[r²SCAN] CoSrB (No. 129): SC transition temperature (mu star = 0.10) = 0.00 K, SC transition temperature (mu star = 0.16) = 0.00 K
[r²SCAN] A15 Mo3Ga (Pm-3n): SC transition temperature (mu star = 0.10) = 1.5 K, SC transition temperature (mu star = 0.16) = 0.25 K
[r²SCAN] TlTh₂ (No. 140): SC transition temperature (mu star = 0.10) = 0.51 K, SC transition temperature (mu star = 0.16) = 0.00 K
[PBEsol+SOC] Ni₂HfSi₂ (No. 139): SC transition temperature (mu star = 0.10) = 0.00 K, SC transition temperature (mu star = 0.16) = 0.00 K
[r²SCAN] G-phase Ni₁₆Zr₆Ge₇: SC transition temperature (mu star = 0.10) = 0.00 K, SC transition temperature (mu star = 0.16) = 0.00 K